DFT results

| Compound | Space group | System | Theory | Result |
|---|---|---|---|---|
| TiRuCoGa | F-43m | at 8 GPa | BEEF-vdW | lowest optical phonon at the zone centre (negative if imaginary) 235.2 cm⁻¹ |
| Ag2PbTiS2Se2 | C2 | - | DFT (PBEsol) | lowest optical phonon at the zone centre (negative if imaginary) -35.11 cm⁻¹ |
| mercuric cyanamide | P2$_1$/c | -1.5% (010) biaxial strain | rVV10 | lowest optical phonon at the zone centre (negative if imaginary) 30.81 cm⁻¹ |
| delafossite copper(I) gallium oxide | - | at a pressure of 2.5 GPa | DFT (PBEsol) | lowest optical phonon at the zone centre (negative if imaginary) 130.0 cm⁻¹; mean electronic relative permittivity 6.071; long-wavelength refractive index (mean over directions) 2.464; birefringence (extraordinary less ordinary index) -0.315 |
| CoSi | Immm | on the lattice of RuSi | MACE-MPA-0 (machine-learned potential) | lowest optical phonon at the zone centre (negative if imaginary) 98.64 cm⁻¹ |
| zinc antimony nitride | Cmc2$_1$ | in the Zn$_2$PN$_3$ lattice | DFT (r2SCAN) | lowest optical phonon at the zone centre (negative if imaginary) 65.68 cm⁻¹ |
| intermetallic ZrNb$_5$ | C2/m | - | DFT (r2SCAN) | lowest optical phonon at the zone centre (negative if imaginary) 105.3 cm⁻¹ |
| iridium molybdenum oxide IrMoO$_5$ | Pmma | - | DFT (PBEsol) | lowest optical phonon at the zone centre (negative if imaginary) 98.62 cm⁻¹ |